Calculated properties

1. half-Heusler SnIrTi: r2SCAN with spin–orbit coupling Ti orbital magnetic moment (spin quantization axis along a) -0.059 μ_B
2. In2GaTe2Se (P-3m1), +1.5% biaxial strain in the (11-20) plane: GGA-PBEsol (remark: doubtful) density of states within about 0.2 eV of the Fermi energy 0.413 states/eV per atom
3. RePbO4F (C2/m): r2SCAN+rVV10 electron effective mass 2.30 m_0
4. C10H6N8 (P2_1/c): r2SCAN with spin–orbit coupling r2SCAN band gap with spin-orbit coupling 1.47 eV
5. MnCo2Se4 (C2/m): r²SCAN root-mean-square displacement of Co along one axis at 0 K 0.040 Å, root-mean-square displacement of Mn along one axis at 0 K 0.049 Å, root-mean-square displacement of Se along one axis at 0 K 0.040 Å
6. MgHg3STe3 (Amm2): r²SCAN softest optical mode frequency at q = 0 (negative if unstable) 15.18 cm⁻¹
7. InZr2C MAX phase (P6_3/mmc), holes: r2SCAN with spin–orbit coupling (remark: The undoped crystal's own electrons and holes change the coefficient by 10 μV/K or more up to 10²¹ per cm³ at 300 K, up to 10²¹ at 600 K and up to 10²¹ at 900 K, and the second set's often at heavier doping and lower temperature too. Those values hang on the overlap, and on giving electrons and holes the same relaxation time. r2SCAN can close a real gap. HSE06 gives these bands no gap) Seebeck coefficient (1e+18 cm⁻³ doping, 600 K) 8 uV/K, Seebeck coefficient (1e+19 cm⁻³ doping, 600 K) 8 uV/K, Seebeck coefficient (1e+20 cm⁻³ doping, 600 K) 8 uV/K, Seebeck coefficient (1e+21 cm⁻³ doping, 600 K) 10 uV/K
8. C2H5Li2NO6S (Pna2_1): r2SCAN with spin–orbit coupling r2SCAN band gap with spin-orbit coupling 5.94 eV
9. UO2(SeO3) (P21/m), electrons: r2SCAN with spin–orbit coupling (remark: The electrons are so heavy that they may hop rather than move in bands, which the calculation assumes) Seebeck coefficient (1e+18 cm⁻³ doping, 900 K) -873 uV/K, Seebeck coefficient (1e+19 cm⁻³ doping, 900 K) -675 uV/K, Seebeck coefficient (1e+20 cm⁻³ doping, 900 K) -476 uV/K, Seebeck coefficient (1e+21 cm⁻³ doping, 900 K) -276 uV/K
10. WScCa2O6 (C2/m): r2SCAN+U W–O nearest-neighbor distance 1.92 Å, Sc–O nearest-neighbor distance 2.07 Å, Ca–O nearest-neighbor distance 2.36 Å
11. AuSe2 (P2_1/m): HSE06 computed energy band gap 0.32 eV
12. HfMg14Ca (P-6m2): r²SCAN absorption cross section per unit volume of a small sphere in water from 400 to 700 nm 13 μm²/μm³, absorption cross section per unit volume of a small sphere in water from 700 to 1350 nm 2.5 μm²/μm³
13. Au5AgSr6 (Cmmm): r²SCAN ρλ product along the least favorable axis 12.6 ×10⁻¹⁶ Ω m²
14. Ga2Ag2SeS3 (C2): r2SCAN shifted to the HSE06 gap refractive index at 589 nm for light polarized at 21° to a 2.68, refractive index at 589 nm for light polarized along b 2.72, n(589 nm) at 49° from c 2.77
15. IrCr5 (P4/mmm): LDA (remark: doubtful: the smearing may have much effect on the result) largest single-site spin moment (m_max) 0.000 μ_B
16. CdSiF6 (R-3): AM05 (remark: doubtful) hole effective mass mh* harmonically averaged over directions 3.167 m_0